Simulation summary

Task: estimate the r²SCAN+rVV10 result for C1 La6 Te5 (space group C2/m).
Answer: plasma frequency 2.91 eV, rms Fermi velocity 4.21 ×10⁵ m/s, resistivity times mean free path 25.5 ×10⁻¹⁶ Ω m², lowest plasma frequency 2.85 eV, highest plasma frequency 3.01 eV and resistivity times mean free path along best axis 24.6 ×10⁻¹⁶ Ω m²

Task: estimate the HSE06 with spin–orbit coupling result for Ni4 Sb4 Ti1 Zr2 (space group I-42m).
Answer: undoped conductivity over relaxation time (600 K) 0.012 ×10¹⁸ per Ω m s and undoped conductivity over relaxation time (900 K) 0.20 ×10¹⁸ per Ω m s

Q: What does r2SCAN give for La2 Rh5 Sb2 (space group P4/mmm)?
A: The absorption of a small sphere in water (400 to 700 nm) is 19 μm²/μm³ and the absorption of a small sphere in water (700 to 1350 nm) is 5.1 μm²/μm³.

Task: estimate the r²SCAN+rVV10 result for Ge1 Mn1 S3 (space group P6_3/mmc).
Answer: largest atomic moment 3.10 μB, magnetisation 0.00 T, size of the spin polarisation at Fermi level 0.00 % and lead of parallel spins over the best other order -74 meV per magnetic atom

Task: estimate the r2SCAN result for As1 Ca2 Mo2 O12 Rb3 (space group C2/c).
Answer: bulk modulus 44 GPa

Q: What does an optimally tuned hybrid (PBE-based, with a spin-orbit correction) give for triclinic distrontium divanadate?
A: The theoretical excess of the least direct gap over the band gap, by the optimally tuned hybrid is 0.04 eV.

Q: What does r²SCAN+rVV10 give for 57Fe Mössbauer spectroscopy of C17H16Cl2FePdS2 (space group P-1)?
A: The isomer shift against α-iron (Fe) is 0.39 mm/s, the quadrupole splitting (Fe) is 1.94 mm/s, the field gradient Vzz (Fe) is 11.6 ×10²¹ V/m² and the field gradient's asymmetry (Fe) is 0.16.

Task: estimate the r2SCAN result for NiAu6Zn3 (space group P21/m).
Answer: nearest neighbours (Ni–Au) 2.60 Å and nearest neighbours (Au–Zn) 2.65 Å

Task: estimate the r2SCAN result for Sn substituting for Cr (site 1 of 2) in CaCr2HfO6 (space group R3) (1 in 8) (remark: doubtful).
Answer: substitution energy 3.65 eV

Q: What does PBEsol give for Sc4InAl2N7 (space group R-3m)?
A: The formation energy is -1.48 eV/atom.

Q: What does r2SCAN give for Au1 Ir3 La2 Si4 (space group P-4m2)?
A: The nearest neighbours (Ir–Si) is 2.40 Å, the nearest neighbours (Au–Si) is 2.53 Å and the nearest neighbours (La–Si) is 3.21 Å.

Q: What does r²SCAN+rVV10 give for Ag2 Ga1 In1 Te4 (space group I-42m) (at T = 300 K)?
A: The lattice thermal conductivity is 1.5 W/(m K), the isotopically pure lattice thermal conductivity is 1.5 W/(m K), the lattice thermal conductivity in 100 nm grains is 1.1 W/(m K), the lattice thermal diffusivity is 1.2 mm²/s, the isochoric heat capacity is 1.27 MJ/(m³ K) and the heat capacity weighted anharmonic linewidth percent of frequency is 4.5.